{"compound": "Tl4CdI6", "space_group": "P4/mnc", "method": "RPBE", "remark": "it relaxed far from the starting structure", "cell volume (Z = 2) [Å³]": 1102}
{"compound": "Li5O5Ta", "space_group": "#12", "method": "r2SCAN", "cell volume (Z = 2) [Å³]": 212.1}
{"compound": "BaSrCrTaO6", "space_group": "F-43m", "method": "TM", "remark": "not the ground state", "cell volume [Å³]": 508.5, "number of atoms in the cell": 40}
{"compound": "B2IrPt2", "space_group": "#12", "method": "r2SCAN", "cell volume (20 atoms) [Å³]": 243.6}
{"compound": "KCl3", "space_group": "Pa-3", "method": "r2SCAN+rVV10", "cell volume (Z = 4) [Å³]": 448.6}
{"compound": "ordered ZnTe0.125Se0.25S0.625", "space_group": "#111", "method": "r2SCAN", "cell volume [Å³]": 341.9, "number of atoms in the cell": 16, "volume per atom [Å³]": 21.37}
{"compound": "Au7IP10", "space_group": "#162", "method": "PBE", "cell volume (Z = 1) [Å³]": 383.2, "volume per atom [Å³]": 21.29}
{"compound": "ordered Cd0.5Hg0.5S0.5Se0.5", "space_group": "#160", "method": "AM05", "cell volume (hexagonal axes) [Å³]": 332.1, "number of atoms in the cell": 12, "volume per atom [Å³]": 27.67}